Calculated properties

## Ba3ZnO (Pm-3m)
SCAN results
cell volume V (Z = 1): 161.5 Å³
volume per atom: 32.30 Å³

## beryllium oxide (P63/m)
PET-OMat-S+D3(BJ) (machine-learned potential) results
conventional cell volume: 97.83 Å³
number of atoms in the cell: 12